We ran DFT (PBEsol) on zinc blende aluminum monophosphide and found that its atomic volume is 20.4 Å^3/atom.